First-principles data

crystal & space group & case & theory & remark & result & measured \\
\hline
C22H22O4 & P-1, No. 2 & - & r2SCAN+rVV10 & - & hole mass (at 33° from a) 2.1 m_e; hole mass (at 3° from [10−1]) 2.4 m_e; hole mass (at 13° from the normal to the ac plane) 6.1 m_e & - \\
Ba-Mg-Bi compound Ba2MgBi2 & Cmc21, No. 36 & holes & r2SCAN with spin–orbit coupling & The undoped crystal's own electrons and holes change the coefficient by 10 μV/K or more up to 10¹⁸ per cm³ at 600 K and up to 10¹⁹ at 900 K, and the second set's often at heavier doping and lower temperature too. Those values hang on the gap, and on giving electrons and holes the same relaxation time. r2SCAN usually makes a gap too narrow. HSE06 gives these bands a gap of 0.47 eV & Seebeck coefficient at 600 K (doping 1e+18 per cm³) 420 μV/K; Seebeck coefficient at 600 K (doping 1e+19 per cm³) 326 μV/K; Seebeck coefficient at 600 K (doping 1e+20 per cm³) 161 μV/K; Seebeck coefficient at 600 K (doping 1e+21 per cm³) 37 μV/K & - \\
A15 Mo3Ga & Pm-3n, No. 223 & neutral Ga vacancy, Ga-rich & r²SCAN & - & formation energy 3.61 eV & - \\
C10H18CaCl2N2O4 & P21/c, No. 14 & - & r2SCAN+rVV10 & - & quadrupole coupling size (N) 1.06 MHz; highest NQR line (N) 1.04 MHz; field gradient Vzz (Cl) -1.78 ×10²¹ V/m²; field gradient's asymmetry (Cl) 0.73; quadrupole coupling size (Cl) 3.51 MHz; highest NQR line (Cl) 1.90 MHz & - \\
InSiTe3 & P-31m & As on Te's site & r2SCAN+rVV10 with HSE06 band edges & - & transition level above valence band (0/-1) 0.02 eV; transition level below conduction band (0/-1) 0.93 eV & - \\
Sr-Pt-Ga-Sn compound Sr2Pt3Ga4Sn & P-4m2, No. 115 & - & r²SCAN & - & resistivity times mean free path along worst axis 45.5 ×10⁻¹⁶ Ω m² & - \\
TiIr3Al2 & P4/mmm & - & r²SCAN & - & resistivity times mean free path along worst axis 14.7 ×10⁻¹⁶ Ω m² & - \\
wurtzite GaN & P63mc & vacancy of N next to interstitial H & r²SCAN & - & binding energy (positive if they attract) (v_N(+1) + H_i(-1) → v_N–H_i(0)) 1.94 eV & - \\
yttrium scandium nitride YSc5N6 & C2/m, No. 12 & Zr at the Sc position, site 4h at 0 0.17 0.5, in the growth that favours it most & r2SCAN with HSE06 band edges & further charges may be stable; Its formation energy is below zero at every Fermi level, so either the crystal takes up this defect in bulk, or a competing phase that would limit it isn't listed & formation energy with Fermi level at valence band top (charge +1) -1.37 eV; formation energy with Fermi level at valence band top (charge 0) -0.42 eV & - \\
IrAgPtNiAl4 & Pmmm & - & HSE12s & - & volume 13.9 Å³/atom & - \\
praseodymium magnesium germanide Pr4Mg5Ge6 & Cmc21, No. 36 & (130)-oriented surface & r²SCAN & - & work function 3.02 eV & - \\
Nb3TeBr7 & P3m1 & on the lattice of Nb3TeI7 & RS-DDH & - & theoretical smallest direct gap 1.727 eV & - \\
LiAg2PS4 & I-42m, No. 121 & Ni at the Li position & r2SCAN with HSE06 band edges & further charges may be stable & emission width at 300 K (electron capture at charge +1) 0.31 eV & - \\
Mn-Co-Pt-Ni compound MnCo3Pt2Ni2 & P-4m2, No. 115 & at 4 GPa & LDA & - & density of states within about 0.2 eV of the Fermi level 1.302 states/eV per atom; spin polarisation near the Fermi level -9.15 %; largest spin moment on one atom 2.854 μB & - \\
lanthanum scandium nickel sulfide LaScNiS3 & P21/m, No. 11 & P at the S position (4-fold site), 1 in 12 & r²SCAN & doubtful: the moment doesn't fit the electron count, so bands are partly filled on this k-mesh & net spin moment of the cell 0.681 μB; largest spin moment on one atom 0.202 μB & - \\
bixbyite indium sesquioxide & Ia-3, No. 206 & N–H defect pair (N_O–H_i) & HSE & N_O–H_i(+4) may not be converged & transition level above valence band (+4/+3) 0.94 eV; transition level below conduction band (+4/+3) 1.66 eV & - \\
cesium tin mercury iodide Cs2SnHgI6 & R-3, No. 148 & - & GGA-PBEsol & - & density 5.177 g/cm³; mean distance to the nearest neighbour 3.194 Å; lattice constant a 8.514 Å; lattice constant c 20.64 Å; mean distance from the I site to its 2 nearest neighbours 3.013 Å & - \\
titanium zirconium sulfide Ti3ZrS8 & R-3m, No. 166 & - & r2SCAN+D3(BJ) & - & theoretical smallest direct gap 0.321 eV & - \\
lithium iodide (LiI) & P63/mmc, No. 194 & - & r²SCAN & - & shear modulus 12 GPa; Young's modulus 30 GPa & LiI (NaCl structure, Fm-3m): shear modulus 10.89 GPa (polycrystal, 298 K, Voigt-Reuss-Hill average of single-crystal constants, from single-crystal elastic constants), Young's modulus 27.45 GPa (polycrystal, 298 K, Voigt-Reuss-Hill average of single-crystal constants, from single-crystal elastic constants) \\
Ge4Te3S & P2/c, No. 13 & - & r2SCAN+rVV10 & - & electrons per atom (filled shells, Ge 4s) 1.9; band centre from the valence band top (filled shells, Ge 4s) -7.57 eV; electrons per atom (filled shells, Ge 4p) 2.1; electrons per atom (filled shells, Te 5s) 1.8; band centre from the valence band top (filled shells, Te 5s) -11.64 eV; electrons per atom (filled shells, Te 5p) 4.1 & - \\
CdHg5SSe5 & P3m1, No. 156 & - & SOGGA11 & - & elastic constant C33 64.90 GPa; elastic constant C44 12.93 GPa; Poisson's ratio (Hill average) 0.305; longitudinal speed of sound in a polycrystal 2.871 km/s; transverse speed of sound in a polycrystal 1.520 km/s; elastic Debye temperature 159.6 K & - \\
zinc(II) oxide (ZnO) & R3m, No. 160 & - & r²SCAN & - & vibrational free energy (50 K) 59 meV/atom; vibrational free energy (100 K) 57 meV/atom; vibrational free energy (200 K) 46 meV/atom; vibrational free energy (298 K) 27 meV/atom; vibrational free energy (600 K) -68 meV/atom; vibrational free energy (1000 K) -251 meV/atom & - \\
Zn0.375Ni0.625WO4 & P2/c, No. 13 & random alloy & r2SCAN+U & - & formation energy -2.00 eV/atom & - \\
iron nickel phosphide FeNi5P & P4/mmm, No. 123 & - & r²SCAN & - & nearest neighbours (Ni–P) 2.22 Å; nearest neighbours (Fe–Ni) 2.50 Å; nearest neighbours (Ni–Ni) 2.50 Å & - \\